Computed values

At the MGGAC level, orthorhombic perovskite SmScO3 (remark: other calculations of this phase find no net moment) shows a total magnetic moment of 5.0 μB per formula unit. At the DFT-PBEsol level, Zr5C4 (R-3m) shows a total magnetic moment of 0.00 μB per formula unit. According to DFT-r2SCAN, ZnSnAs2P12 (Pnma) has a total magnetic moment of 0.00 μB per formula unit. According to PBE+U, GdTlW2O8 (C2/c) (remark: other calculations of this phase find no net moment) has a total magnetic moment of 7.00 μB per formula unit. According to DFT-r2SCAN, Li2Ba2Mg2Al2GeSiN8 (P-4) has a total magnetic moment of 0.00 μB per formula unit. According to DFT-r2SCAN, RaGeO3 (P212121) has a total magnetic moment of 0.00 μB per formula unit. At the DFT-r2SCAN level, Eu2(CO3)F2 (Fmm2) (remark: the magnetic order is undecided) shows a total magnetic moment of 14.0 μB per formula unit. According to DFT-r2SCAN, LiMn2CuAs2 (P-4m2) has a total magnetic moment of 0.00 μB per formula unit. At the DFT-PBE level, MnPtNi2 (Pmmm) (remark: another spin order may be lower) shows a total magnetic moment of 4.99 μB per formula unit. At the DFT-PBEsol level, CoCu (P-6m2) shows a total magnetic moment of 1.66 μB per formula unit. At the DFT-PBEsol level, MnFeCr4S8 (F-43m) (remark: not the ground state) shows a total magnetic moment of 20.19 μB per formula unit. At the DFT-r2SCAN level, V16TeSe15 (Fmm2) shows a total magnetic moment of 0.00 μB per formula unit.